Compound, Symmetry, System, observed, Theory, Remark, Result
Ag₃Sn:Au (9 Au_Ag per 18 Ag sites), -, -, -, r2SCAN, -, volume change relative to the constituent elements -5.22 %; formation enthalpy -0.0615 eV/atom; reaction energy for formation from competing phases 0.035 eV/atom
cubic Laves phase NbCr₂, -, +2% strain applied along the [110] axis, -, PBEsol+DMFT, -, linear specific heat coefficient γ 10.332 mJ/(mol K²)
La₂PtGe₃, Fmmm, -, -, r2SCAN, -, ΔE_hull 0.0 meV per atom; E_coh 5.25 eV atom⁻¹; DOS(EF) 0.53 per eV per atom; Sommerfeld constant without mass enhancement 7.56 mJ/(mol K²); density ρ 8.22 g/cm^3; formation energy with SOC -1.047 eV atom⁻¹
LaPtSb, F4̄3m, -, -, r2SCAN, -, lowest zone-centre optic mode frequency (negative when imaginary) 79.25 1/cm; mean linear thermal expansivity at room temperature 14.25 ×10⁻⁶ K⁻¹; macroscopic Grüneisen parameter at room temperature 2.591; Cp at room temperature 75.60 J/(mol K); entropy at 298.15 K 138.60 J/(mol K)
Ni2In3, P-3m1, -, -, PBEsol+DMFT, -, linear specific heat coefficient γ 4.925 mJ/(mol K²)
SrLa5Mg4, P4/mmm, -, -, r2SCAN, -, ΔE_hull 34 meV per atom; E_coh 2.90 eV atom⁻¹; DOS(EF) 0.80 per eV per atom; Sommerfeld constant without mass enhancement 18.8 mJ/(mol K²); density ρ 4.22 g/cm^3
CaNiAl9, P63/mmc, -, -, r2SCAN, -, S_vib at 50 K 16 J/(mol K); S_vib at 100 K 72 J/(mol K); S_vib at 200 K 194 J/(mol K); S_vib at 298 K 287 J/(mol K); S_vib at 600 K 468 J/(mol K); S_vib at 1000 K 605 J/(mol K)
body-centered cubic Th, -, -, "density = 11.1 g/cm³ (β, bcc, phase stable at 1360-1750 C, X-ray density); Th (Fm-3m): cohesive energy = 602 kJ/mol (sublimation enthalpy to atoms); Th (α, A1, Fm-3m): Sommerfeld coefficient = 4.32 mJ/(mol K²)", r2SCAN, -, ΔE_hull 163 meV per atom; E_coh 5.78 eV atom⁻¹; DOS(EF) 1.40 per eV per atom; Sommerfeld constant without mass enhancement 3.30 mJ/(mol K²); density ρ 11.87 g/cm^3; formation energy with SOC 0.143 eV atom⁻¹
SrRuVO6, P3, -, -, r2SCAN, -, heat capacity Cv at 50 K 29.7 J/(mol K); heat capacity Cv at 100 K 72.0 J/(mol K); heat capacity Cv at 200 K 134.1 J/(mol K); heat capacity Cv at 298 K 169.2 J/(mol K); heat capacity Cv at 600 K 207.0 J/(mol K); heat capacity Cv at 1000 K 217.8 J/(mol K)
Mg₁₂Ga₆Sn, R3̄, -, -, r2SCAN, -, ΔE_hull 93 meV per atom; E_coh 2.23 eV atom⁻¹; DOS(EF) 0.35 per eV per atom; Sommerfeld constant without mass enhancement 15.6 mJ/(mol K²); density ρ 3.61 g/cm^3; formation energy with SOC -0.081 eV atom⁻¹
La2Pd4InAl, P-3m1, -, -, r2SCAN, -, ΔE_hull 39 meV per atom; E_coh 4.64 eV atom⁻¹; DOS(EF) 0.48 per eV per atom; Sommerfeld constant without mass enhancement 9.04 mJ/(mol K²); density ρ 8.16 g/cm^3
Y5MgIn3, P63/mcm, -, -, r2SCAN, -, ΔE_hull 9 meV per atom; E_coh 3.78 eV atom⁻¹; DOS(EF) 0.56 per eV per atom; Sommerfeld constant without mass enhancement 11.88 mJ/(mol K²); density ρ 5.44 g/cm^3
ScTi₂Al, Cmcm, -, -, r2SCAN, -, ΔE_hull 76 meV per atom; E_coh 4.47 eV atom⁻¹; DOS(EF) 0.76 per eV per atom; Sommerfeld constant without mass enhancement 7.20 mJ/(mol K²); density ρ 3.66 g/cm^3
MgNi6Sb, Pmm2, -, -, r2SCAN, -, ΔE_hull 96 meV per atom; E_coh 4.09 eV atom⁻¹; DOS(EF) 0.67 per eV per atom; Sommerfeld constant without mass enhancement 12.64 mJ/(mol K²); density ρ 8.49 g/cm^3; formation energy with SOC -0.067 eV atom⁻¹
CoCu3, Pmmn, -, -, PBEsol+DMFT, not the ground state, linear specific heat coefficient γ 31.380 mJ/(mol K²)
BaBe₂N₂, I4/mcm, -, -, PBEsol, -, lowest zone-centre optic mode frequency (negative when imaginary) 84.98 1/cm; mean linear thermal expansivity at room temperature 9.020 ×10⁻⁶ K⁻¹; linear thermal expansion coefficient parallel to the c axis at room temperature 28.65 ×10⁻⁶ K⁻¹; macroscopic Grüneisen parameter at room temperature 1.280; Cp at room temperature 81.70 J/(mol K); entropy at 298.15 K 86.25 J/(mol K)
HfZr2P, Cmcm, -, -, r2SCAN, -, ΔE_hull 46 meV per atom; E_coh 6.15 eV atom⁻¹; DOS(EF) 0.86 per eV per atom; Sommerfeld constant without mass enhancement 8.12 mJ/(mol K²); density ρ 8.24 g/cm^3; formation energy with SOC -0.870 eV atom⁻¹
Fe2NiB, Pnma, -, -, PBEsol+DMFT at 600 K with a fixed double counting, -, magnetic-ion PDOS normalized to the total DOS at the poorer DMFT gap edge (0 when the gap is absent or determined by a wide band) 0.00 %; electronic heat capacity coefficient by DMFT 50.4 mJ/(mol K²)
tetragonal rutile SnO₂, -, -, "standard entropy = 49 J/(mol K) (tetragonal, 298.15 K)", PBEsol, -, entropy at 298.15 K 56.10 J/(mol K)
ordered SnTe₀.₅Se₀.₅, R3m, -, -, r2SCAN+rVV10, -, ΔE_hull 86 meV per atom; E_coh 3.33 eV atom⁻¹; DOS(EF) 0.05 per eV per atom; Sommerfeld constant without mass enhancement 0.24 mJ/(mol K²); density ρ 5.90 g/cm^3; formation energy with SOC -0.286 eV atom⁻¹
LaNiIn₂Si, Imm2, same cell size and shape as LaPdIn₂Si, -, PBEsol+DMFT, -, linear specific heat coefficient γ 3.590 mJ/(mol K²)
Ca₃MgSe₄, P4/mmm, -, -, r2SCAN+rVV10, -, heat capacity Cv at 50 K 63.2 J/(mol K); heat capacity Cv at 100 K 134.4 J/(mol K); heat capacity Cv at 200 K 178.4 J/(mol K); heat capacity Cv at 298 K 189.6 J/(mol K); heat capacity Cv at 600 K 196.8 J/(mol K); heat capacity Cv at 1000 K 198.4 J/(mol K)
ScIn₂CrO₆, R3, -, -, r2SCAN+U, -, heat capacity Cv at 50 K 22 J/(mol K); heat capacity Cv at 100 K 68 J/(mol K); heat capacity Cv at 200 K 149 J/(mol K); heat capacity Cv at 298 K 192 J/(mol K); heat capacity Cv at 600 K 232 J/(mol K); heat capacity Cv at 1000 K 243 J/(mol K)
Ta₄TiCrFe₂, P4/mmm, same cell size and shape as Ta₄TiNbFe₂, -, PBEsol+DMFT, -, linear specific heat coefficient γ 20.592 mJ/(mol K²)
ordered LaRuGe₀.₅Si₀.₅, P4mm, -, -, PBEsol+DMFT, -, linear specific heat coefficient γ 5.388 mJ/(mol K²)
Ni₅GaP, P4/mmm, same cell size and shape as Pd₅GaP, -, PBEsol+DMFT, -, linear specific heat coefficient γ 7.721 mJ/(mol K²)
Co₃NiP₂, Pmc2₁, -, -, r2SCAN, -, ΔE_hull 34 meV per atom; E_coh 4.72 eV atom⁻¹; DOS(EF) 0.34 per eV per atom; Sommerfeld constant without mass enhancement 4.86 mJ/(mol K²); density ρ 7.77 g/cm^3
RuIr₄, R3̄m, -, -, PBEsol+DMFT, -, linear specific heat coefficient γ 11.355 mJ/(mol K²)
Sc5Si2Te2, Cmce, -, -, "r2SCAN, quasi-harmonic to first order, at constant pressure, with the electrons' part, if any", -, r2SCAN isobaric heat capacity at room temperature 216.9 J/(mol K)
HoCr₂Al₂₀, Fd3̄m, -, -, r2SCAN, -, ΔE_hull 9 meV per atom; DOS(EF) 0.42 per eV per atom; Sommerfeld constant without mass enhancement 23.0 mJ/(mol K²); density ρ 3.65 g/cm^3; net magnetic moment excluding 4f moments 3.16 μB per formula unit
NiRh₄ZnIn₂, P4/mmm, -, -, r2SCAN, -, ΔE_hull 40 meV per atom; E_coh 4.43 eV atom⁻¹; DOS(EF) 0.40 per eV per atom; Sommerfeld constant without mass enhancement 7.60 mJ/(mol K²); density ρ 10.79 g/cm^3
Y₂IrGe₂, P4/mbm, -, -, r2SCAN, -, ΔE_hull 49 meV per atom; E_coh 5.59 eV atom⁻¹; DOS(EF) 0.46 per eV per atom; Sommerfeld constant without mass enhancement 5.40 mJ/(mol K²); density ρ 8.67 g/cm^3; formation energy with SOC -0.964 eV atom⁻¹